r²SCAN+rVV10 run on orthorhombic intermetallic NbPd2 [Immm, No. 71] finished: unit-cell volume (Z = 2) = 92.47 Å³
r²SCAN run on rhombohedral intermetallic YNiAl4Ga2 [R-3m, No. 166] finished: unit cell volume (hexagonal axes, 24 atoms) = 445.8 Å³